Calculated properties

## CsSrHTe [P-6m2]
DFT-HSE06 results
computed minimum direct band gap: 2.84 eV

## M-type LuTaO₄ [C2/c, #15]
r2SCANh results
computed minimum direct band gap: 5.68 eV
D_calc: 9.86 g/cc
signed distance to the hull of all other phases (positive above): -61 meV/atom
measured: LuTaO4 (phase not stated): density = 9.75 g/cm³

## FePO₄ [Pbca, #61]
r2SCAN+U results
computed minimum direct band gap: 3.10 eV

## MnCN2 [Fdd2]
DFT-HSE06 results
computed minimum direct band gap: 4.49 eV
D_calc: 2.67 g/cc

## Tl5Br13 [F23]
DFT-HSE06 results
computed minimum direct band gap: 2.09 eV

## KTaB₂O₆ [Cc, #9]
DFT-HSE06 results
computed minimum direct band gap: 5.31 eV
D_calc: 4.08 g/cc
signed distance to the hull of all other phases (positive above): -6 meV/atom

## Li₄TiO₄ [Cmcm, #63]
DFT-HSE06 results
computed minimum direct band gap: 6.52 eV

## K₂NiS₂ [Ibam, #72]
r2SCANh results
computed minimum direct band gap: 2.35 eV
D_calc: 2.60 g/cc

## NaFe₂OF₅ [Imm2, #44]
PBE+U results
computed minimum direct band gap: 2.72 eV

## MgV₂O₃ [C2/m, #12]
r2SCAN+rVV10 results
computed minimum direct band gap: 1.72 eV

## LiAlS₂ [I4̄2d, #122]
DFT-r2SCAN results
computed minimum direct band gap: 4.03 eV

## LaTiF7 [Pmmn]
DFT-HSE06 results
computed minimum direct band gap: 6.21 eV

## BaFe₂S₃ [Amm2, #38]
DFT-HSE06 results
computed minimum direct band gap: 2.11 eV

## NpS₂ [Fm3̄m, #225]
DFT-r2SCAN results
computed minimum direct band gap: 0.99 eV

## GdSb₂O₄Cl [P4/mmm, #123]
r2SCAN+rVV10 results
computed minimum direct band gap: 1.83 eV

## TlPbF₃ [R3c, #161]
DFT-HSE06 results
computed minimum direct band gap: 4.78 eV